| crystal | symmetry | system | theory | result |
|---|---|---|---|---|
| cubic Rb2S | - | - | PBEsol | Poisson's ratio (Hill average) 0.302; longitudinal speed of sound in a polycrystal 3.084 km/s; transverse speed of sound in a polycrystal 1.641 km/s; elastic Debye temperature 162.8 K |
| Ga | Cmce | Sn substituting for Ga, 1 in 32 | PBEsol | density of states within about 0.4 eV of the Fermi level 0.240 states/eV per atom |
| L12 ScAl3 | - | 10 GPa | LAK | density of states within about 0.2 eV of the Fermi level 0.255 states/eV per atom; mean Fermi velocity 9.102 10⁵ m/s |
| orthorhombic Bi2MoO6 | Fmm2 | - | r2SCAN+rVV10 | magnetic moment 0.00 μB per atom |